First-principles data

Bi5Y3O4 (C2) was studied in r2SCAN, where its frequency of the lowest Γ-point optical mode (negative values denote imaginary frequencies) equals -121.9 cm-1.